Calculated properties

| Crystal | Space group | Method | Computed bandgap [eV] | lab value |
|---|---|---|---|---|
| orthorhombic BaAgH | Cmcm, no. 63 | r2SCAN+rVV10 | 0.00 | - |
| V2O5 | Cmcm | DD-r2SCANH | 4.62 | V2O5 (Pmmn): band gap = 2.3 eV |
| tetragonal Cs$_{2}$CaCl$_{4}$ | I4/mmm, no. 139 | DD-r2SCANH with spin-orbit coupling | 8.61 | - |
| tetragonal VCo$_{2}$Pt$_{2}$ | P4/m, no. 83 | r2SCAN meta-GGA | 0.00 | - |